Simulation summary

| compound | symmetry | system | theory | result |
|---|---|---|---|---|
| ordered Mg₀.₅Cd₀.₅Te₀.₅Se₀.₄₃₇₅S₀.₀₆₂₅ | P1 | - | HSEsol | calculated Eg^SOC 1.46 eV; crystal density 4.71 g/cm³; E_hull (compound itself excluded from the hull) 81 meV/atom |
| CdGe(As₁₋ₓPₓ)₂ (x = 0.75) | I-42d | randomly substituted solid solution | HSE06 | calculated Eg^SOC 1.40 eV; calculated Eg bowing factor 0.15 eV |
| YIrSn₃ | I4mm | - | r2SCAN | calculated Eg^SOC 0.00 eV |
| Sc8CTe3S3 | R-3m | - | HSE06 | calculated Eg^SOC 0.00 eV |
| Y₅Ga₂Te | I4/mcm | - | r2SCAN | calculated Eg^SOC 0.00 eV |
| Mg₁₅HgCd₈Te₈Se₁₆ | P1 | - | HSEsol | calculated Eg^SOC 2.34 eV; crystal density 4.53 g/cm³; E_hull (compound itself excluded from the hull) 62 meV/atom |
| Hg₃SnH₄ | P-1 | - | HSE06 | calculated Eg^SOC 0.00 eV |
| TaWMoCr | F-43m | - | r2SCAN | calculated Eg^SOC 0.00 eV |
| Ba₂Pd₆GeSb | C2/m | - | r2SCAN | calculated Eg^SOC 0.00 eV |
| Pd8Au2Te | Immm | - | HSE06 | calculated Eg^SOC 0.00 eV |
| Ba2SrAu | Cmcm | - | r2SCAN | calculated Eg^SOC 0.00 eV |
| AgAlₓGa₁₋ₓSe₂ (x = 0.25) | I-42d | randomly substituted solid solution | HSE06 | calculated Eg^SOC 1.57 eV; calculated Eg bowing factor 0.15 eV |
| TaCo₂Ni | I-4m2 | - | r2SCAN | calculated Eg^SOC 0.00 eV |
| BaIr2GaGe | I4mm | - | r2SCAN | calculated Eg^SOC 0.00 eV |
| KTl₂Cu₂Br₇ | I4/mmm | - | HSE06 | calculated Eg^SOC 0.00 eV |
| ZnSiₓGe₁₋ₓN₂ (x = 0.75) | Pna2₁ | randomly substituted solid solution | HSE06 | calculated Eg^SOC 4.57 eV; calculated direct gap Eg^dir 4.68 eV; calculated Eg bowing factor 0.19 eV |
| Ba₂BiSbTe₅ | Cmc2₁ | - | HSE06 | calculated Eg^SOC 0.00 eV |
| Ba₂SbAs₂ | P4/mbm | - | r2SCAN+rVV10 | calculated Eg^SOC 0.00 eV |
| MgHfIn₂ | P4/mmm | - | r2SCAN | calculated Eg^SOC 0.00 eV |
| Y₃PtGe₃ | C2/m | - | r2SCAN | calculated Eg^SOC 0.00 eV |
| Zr₂CoIr | Amm2 | - | r2SCAN | calculated Eg^SOC 0.00 eV |
| Sr₂RuAuN | P4/mmm | - | HSE06 | calculated Eg^SOC 0.00 eV |
| Mg3Rh2AuIn3 | P-62m | - | r2SCAN | calculated Eg^SOC 0.00 eV |
| PbTe₃ | I4/mmm | - | HSE06 | calculated Eg^SOC 0.00 eV |